Computed values

compound; space group; functional; remark; result
Pd6AlSb; #123; GGA-PBEsol; doubtful: it relaxed to a cell whose proportions differ from the given one's by over 8%; "conventional cell volume 120.3 Å³; number of formula units Z 1"
ordered PbSe0.5S0.5; #166; r2SCAN+rVV10; -; unit cell volume (hexagonal axes, 12 atoms) 330.8 Å³
Mn3NiP2; #26; r²SCAN; -; "unit cell volume 151.9 Å³; number of formula units Z 2"
BaCuSeF; P4/nmm; r2SCAN+D3(BJ); -; unit-cell volume (Z = 2) 160.4 Å³
CaZn(CO3)2; R-3; r²SCAN; -; "cell volume V (hexagonal axes, 30 atoms) 321.3 Å³; volume per atom 10.71 Å³"
Ga7N3Sb4; R3; r²SCAN; -; unit-cell volume (hexagonal axes, 42 atoms) 821.9 Å³
HfNi5; F-43m; MACE-MPA-0 (machine-learned potential); -; "unit cell volume (Z = 4) 299.5 Å³; volume per atom 12.48 Å³"
GaAlNSb; #156; GGA-PBE; -; "conventional cell volume 76.71 Å³; number of formula units Z 1; volume per atom 19.18 Å³"